[DFT (r2SCAN)] Ni15ZnAl4 (P4/mmm): magnetisation = 0.27 T, spin polarisation at Fermi level = -59 %
[DFT (r2SCAN)] Ni5Rh2 (C2/c): magnetisation = 0.87 T, spin polarisation at Fermi level = -78 %
[r2SCAN+U] Cl4 H2 Ni5 O16 Se6 (C2/c, no. 15): magnetisation = 0.045 T
[DFT (r2SCAN)] Ga1 Pd1 Y4 (C2/c, no. 15): magnetisation = 0.039 T, spin polarisation at Fermi level = 30 %